DFT results

Calculations on AcCr(PO₄)₂ (space group P3̄, No. 147) with r2SCAN+U yield an E above hull of 0.0 meV atom⁻¹, a ρ of 5.25 g/cm³ and a formation energy E_f calculated with spin–orbit coupling (SOC) of -2.949 eV per atom.

Calculations on a N_S center in Pt₂SnS₆ (space group C2/m, No. 12) (site 4i at 0.33 0 0.9) with r2SCAN+rVV10 with HSE06 band edges yield a transition level ε(0/−) measured from the VBM of 1.05 eV and a transition level ε(0/−) measured down from the CBM of 0.88 eV.